First-principles data

| crystal | space group | case | functional | longest distance from Hf to its first shell of neighbours [Å] | change in volume [%] |
|---|---|---|---|---|---|
| Ca2HfIr4Nb3 | No. 21 | at 2 GPa | r2SCAN meta-GGA | 2.637 | -1.264 |